DFT results

AlGaAgCuO4 (space group #82) was studied in r²SCAN, where its cell volume V (16 atoms) equals 194.8 Å³ and its volume per atom equals 12.17 Å³.
Within HSE06, Al5Ir2Co2Rh (space group #123) (remark: doubtful) is found to have a cell volume V (10 atoms) of 127.3 Å³.
Within rVV10, Zr2HfS2Se2Te2 (space group #8) is found to have a cell volume V of 493.4 Å³, a number of atoms in the cell of 18 and a volume per atom of 27.41 Å³.
Within r²SCAN, AuK2 (space group #63) is found to have a cell volume V (12 atoms) of 607.9 Å³ and a volume per atom of 50.66 Å³.